r2SCAN+U gives Li3Ni2OsO6 in C2/m an elastic stiffness constant C11 of 264 GPa, an elastic stiffness constant C12 of 96.4 GPa, an elastic stiffness constant C13 of 57.1 GPa, an elastic stiffness constant C22 of 267 GPa, an elastic stiffness constant C23 of 56.2 GPa and an elastic stiffness constant C33 of 192 GPa.
r2SCAN+U predicts that Mn5Cr(PO4)6 in P1 has an elastic stiffness constant C11 of 215 GPa, an elastic stiffness constant C12 of 97.8 GPa, an elastic stiffness constant C13 of 107 GPa, an elastic stiffness constant C22 of 224 GPa, an elastic stiffness constant C23 of 84.1 GPa and an elastic stiffness constant C33 of 200 GPa.
r2SCAN gives Pr2B5 in C2/c an elastic stiffness constant C46 of -37.0 GPa.
r2SCAN gives YAlCO in P63mc an elastic stiffness constant C11 of 303 GPa, an elastic stiffness constant C12 of 79.8 GPa, an elastic stiffness constant C13 of 104 GPa, an elastic stiffness constant C33 of 285 GPa and an elastic stiffness constant C44 of 114 GPa.
r2SCAN predicts that TiNiP in Pnma has an elastic stiffness constant C11 of 335 GPa, an elastic stiffness constant C12 of 141 GPa, an elastic stiffness constant C13 of 118 GPa, an elastic stiffness constant C22 of 329 GPa, an elastic stiffness constant C23 of 154 GPa and an elastic stiffness constant C33 of 351 GPa.
r2SCAN+rVV10 predicts that SrSc2Te4 in Cmcm has an elastic stiffness constant C44 of 16.2 GPa, an elastic stiffness constant C55 of 27.3 GPa and an elastic stiffness constant C66 of 38.4 GPa.
r2SCAN predicts that SrCaPd2Sn4 in Amm2 has an elastic stiffness constant C44 of 20.2 GPa, an elastic stiffness constant C55 of 15.0 GPa and an elastic stiffness constant C66 of 51.5 GPa.
r2SCAN predicts that HfPtSi in Pnma has an elastic stiffness constant C11 of 318 GPa, an elastic stiffness constant C12 of 149 GPa, an elastic stiffness constant C13 of 133 GPa, an elastic stiffness constant C22 of 312 GPa, an elastic stiffness constant C23 of 141 GPa and an elastic stiffness constant C33 of 381 GPa.
r2SCAN+rVV10 predicts that C4H3CuI2N2 in P21/c has an elastic stiffness constant C46 of 3.3 GPa.
r2SCAN predicts that ZnGa2Se2S2 in C2 has an elastic stiffness constant C46 of 0.1 GPa.
r2SCAN+rVV10 gives BaTiSe3 in P63/mmc (remark: elastically unstable) an elastic stiffness constant C11 of 80.9 GPa, an elastic stiffness constant C12 of 35.4 GPa, an elastic stiffness constant C13 of 21.0 GPa, an elastic stiffness constant C33 of 104 GPa and an elastic stiffness constant C44 of -5.7 GPa.
r2SCAN+rVV10 predicts that LaTiSb2 in P4/nmm has an elastic stiffness constant C11 of 118 GPa, an elastic stiffness constant C12 of 64.7 GPa, an elastic stiffness constant C13 of 43.1 GPa, an elastic stiffness constant C33 of 122 GPa, an elastic stiffness constant C44 of 46.9 GPa and an elastic stiffness constant C66 of 64.7 GPa.